Q: What does DFT-r2SCAN give for InRhTm4 (F-43m)?
A: The shortest Tm–Rh bond length is 2.77 Å, the In–In nearest-neighbor distance is 3.15 Å and the shortest Tm–In bond length is 3.17 Å.

Q: What does DFT-r2SCAN give for OsNa2O5 (Cc)?
A: The shortest Os–O bond length is 1.75 Å and the shortest Na–O bond length is 2.27 Å.

Q: What does DFT-r2SCAN give for NaAs (P2_1/c)?
A: The As–As nearest-neighbor distance is 2.45 Å and the shortest Na–As bond length is 3.00 Å.

Q: What does r2SCAN+U give for SnMn5O8 (P1)?
A: The shortest Mn–O bond length is 1.89 Å and the shortest Sn–O bond length is 1.96 Å.

Q: What does DFT-r2SCAN give for EuRu2GeAs (I4mm)?
A: The shortest Ru–As bond length is 2.42 Å, the shortest Ru–Ge bond length is 2.43 Å and the shortest Eu–As bond length is 3.30 Å.

Task: estimate the DFT-r2SCAN result for Ac2Ca3Sb3O14 (C2/m).
Answer: shortest Sb–O bond length 1.94 Å, shortest Ca–O bond length 2.23 Å and shortest Ac–O bond length 2.39 Å

Task: estimate the DFT-r2SCAN result for Ti3CuAl2N (Fd-3m).
Answer: shortest Ti–N bond length 2.11 Å and shortest Cu–Al bond length 2.47 Å

Task: estimate the r2SCAN+rVV10 result for C24H20N4 (I-42m).
Answer: shortest C–H bond length 1.08 Å, C–C nearest-neighbor distance 1.37 Å and shortest C–N bond length 1.43 Å

Q: What does DFT-r2SCAN give for Al2PdSr (Cmcm)?
A: The shortest Pd–Al bond length is 2.55 Å and the shortest Sr–Pd bond length is 3.07 Å.

Q: What does DFT-r2SCAN give for CaRhZn4 (Pmma)?
A: The shortest Rh–Zn bond length is 2.42 Å and the shortest Ca–Rh bond length is 2.78 Å.

Q: What does DFT-r2SCAN give for Pd4Mg3 (R-3)?
A: The shortest Mg–Pd bond length is 2.67 Å and the Pd–Pd nearest-neighbor distance is 2.73 Å.

Q: What does DFT-r2SCAN give for BaPtIn2 (Cmcm)?
A: The shortest Pt–In bond length is 2.79 Å and the shortest Ba–Pt bond length is 3.25 Å.